First-principles data

## iron pyroborate(101̄) slab [P1̄, triclinic], top layer O, then Fe, B and O
r2SCAN+U results
occupied surface-state level above the bulk VBM: 0.12 eV
empty surface state depth below EC: 0.19 eV
mean tensile surface stress (τ11 + τ22)/2: 0.4 N/m